DFT results

CuAu-I ordered InGaAs2 (P-4m2), In vacancy, an ordered alloy; HSE06 (remark: v_In can rearrange into a lower defect; shallow levels aren't counted); max. stable charge state 0 e; min. stable charge state -2 e
ZnCo₂Zr₃ (P4/mmm); r²SCAN (remark: metallic, and in good metals electrons carry most of the heat); Pugh's ratio B/G 2.07; longitudinal elastic wave velocity (vl) 5.29 km/s; transverse sound velocity 2.87 km/s; average acoustic velocity 3.20 km/s; Debye temperature TD 369 K; amorphous limit of the lattice thermal conductivity 0.92 W/(m K)
MnAg₂GeTe₄ (I4̄2m); r2SCAN+rVV10; per-atom electron population of the occupied Ge(4p) states 2.4; per-atom electron population of the occupied Te(5s) states 1.8; band center ε_5s − E_VBM of occupied Te states -11.36 eV; per-atom electron population of the occupied Te(5p) states 4.6; band center ε_5p − E_VBM of occupied Te states -2.78 eV
ZnMgF₄ (Cmcm); HSE06; calculated band gap Eg 7.2 eV
Ga₆NAs₅ (P3m1); M05; calculated smallest direct gap 0.728 eV
LiLaC₂N₄ (P2₁/m); r²SCAN; calculated Eg^dir 3.60 eV
CuBSe2 (P-4m2); r2SCAN+rVV10; mass density 5.74 g cm⁻³; energy relative to competing phases 133 meV/atom; cohesive energy per atom 4.05 eV per atom
Ga₂BaSe₄ (Cccm), selenium-on-gallium antisite; r2SCAN+rVV10 with HSE06 band edges; (+1/0) CTL above the VBM 1.05 eV; (+1/0) CTL below the CBM 1.76 eV; (0/-1) CTL above the VBM 1.49 eV; (0/-1) CTL below the CBM 1.32 eV; (-1/-2) CTL above the VBM 2.18 eV; (-1/-2) CTL below the CBM 0.63 eV
BaZrN2 (P4/nmm), Al on Zr's site; r2SCAN with HSE06 band edges; (0/-1) CTL above the VBM 0.70 eV; (0/-1) CTL below the CBM 1.36 eV
InP, zinc–tin complex (Zn_In–Sn_In); HSE06; E_bind (Sn_In[+1] + Zn_In[-1] ⇌ (Sn_In–Zn_In)[0], positive if bound) 0.30 eV
TaFeMn₂O₆ (R3); r²SCAN; cutoff MFP giving half of the total lattice thermal conductivity at 300 K by the BTE with the r2SCAN meta-GGA 44.4 nm; four-phonon scattering fraction for heat-carrying modes at 300 K from the Boltzmann transport equation with r2SCAN 6.3 %
TiBaO₃ (P2₁/m); r²SCAN; root-mean-square displacement of oxygen atoms along a at 298 K 0.124 Å; square root of the b-axis mean-square displacement of O at 298 K 0.135 Å; √⟨u_c²⟩ of O at 298 K 0.126 Å
MoTa₂ (I4/mmm); anisotropic Eliashberg theory in r2SCAN; Tc (anisotropic Eliashberg, r2SCAN) 4.0 K
cubic perovskite KMnF3 (Pm-3m), (210) surface, ending in KF over MnF2, from the bulk band edges; HSE06; surface ionization energy 5.3 eV
K6GaAs3 (P21/m); HSE06; calculated Eg^dir 1.09 eV; calculated E_gap with SO coupling 0.99 eV
ZrTa2TiSi2 (Cm); HSEsol; calculated band gap Eg 0.0 eV
orthorhombic TiY₂O₅; r²SCAN; calculated Eg^dir 3.67 eV
VSe (P63/mmc), +2% biaxial strain in the (0001) plane, other dimensions held; PBEsol+DMFT (remark: not the ground state); maximum long-time d-shell magnetic moment in the paramagnetic phase 2.969 Bohr magnetons; largest equal-time local magnetic moment of any d shell 3.110 Bohr magnetons
BeTe(100) (F4̄3m)/PtS(101) (P4₂/mmc) interface; r2SCAN+rVV10; work of interfacial separation 0.862 J/m^2; closest atomic contact across the interface 2.00 Å; interface dipole Δ 0.159 eV
K3Ag4F12 (Im-3); r²SCAN; calculated band gap Eg 0.0 eV
ZnCu₄Si (Cmcm); r²SCAN; Im ε_inter at ħω = 0.5 eV 117; Im ε_inter at ħω = 0.75 eV 48; Im ε_inter at ħω = 1 eV 30; Im ε_inter at ħω = 1.25 eV 22; Im ε_inter at ħω = 1.5 eV 15; Im ε_inter at ħω = 2 eV 11
PaScCa₂N₄ (P2/m); r²SCAN; calculated band gap Eg 1.4 eV
AlB2-type ScB2 (P6/mmm), Sr substituting for Sc, 12.5% Sr; PBEsol+SOC; electronic density of states near the Fermi level (within about 0.4 eV) 0.319 states/eV per atom
ScKCl₄ (Pbcn); r2SCAN+rVV10; CBM effective mass 25.00 m0